Crystal & Symmetry & Functional & Result \\
\hline
O$_{7}$Si$_{2}$ThYb & C2, No. 5 & r2SCAN shifted to the HSE06 gap & refractive index at 589 nm (nearly perpendicular to the ab plane) 1.98; refractive index at 589 nm (along b) 2.13; refractive index at 589 nm (at 6° from a) 2.21 \\
PbUTaS6 & P-31c & r2SCAN+rVV10 shifted to the HSE06 gap & refractive index at 589 nm (across c) 4.10; refractive index at 589 nm (along c) 4.28 \\
C$_{6}$H$_{4}$CoN$_{4}$O$_{2}$ & P2$_{1}$2$_{1}$2$_{1}$, No. 19 & r2SCAN+rVV10 shifted to the HSE06 gap & refractive index at 589 nm (along a) 1.73; refractive index at 589 nm (along b) 1.66; refractive index at 589 nm (along c) 2.06 \\
K3CrH7 & Fmm2 & r2SCAN shifted to the HSE06 gap & refractive index at 589 nm (along a) 1.74; refractive index at 589 nm (along b) 1.70; refractive index at 589 nm (along c) 1.74 \\
C$_{19}$H$_{11}$Br$_{2}$NO & P$\bar{1}$, No. 2 & r2SCAN+rVV10 shifted to the HSE06 gap & refractive index at 589 nm (at 30° from a) 1.66; refractive index at 589 nm (at 32° from b) 2.07; refractive index at 589 nm (at 59° from c) 2.18 \\
LaRbSiS$_{4}$ & Pnma, no. 62 & r2SCAN+rVV10 shifted to the HSE06 gap & refractive index at 589 nm (along a) 2.20; refractive index at 589 nm (along b) 2.24; refractive index at 589 nm (along c) 2.28 \\
C2H2O4Pb & P212121 & r2SCAN+rVV10 shifted to the HSE06 gap & refractive index at 589 nm (along a) 1.89; refractive index at 589 nm (along b) 1.84; refractive index at 589 nm (along c) 1.86 \\
FeLa$_{2}$O$_{7}$Sb & Imma, No. 74 & r2SCAN+U shifted to the HSE06 gap & refractive index at 589 nm (along a) 2.16; refractive index at 589 nm (along b) 2.08; refractive index at 589 nm (along c) 2.10 \\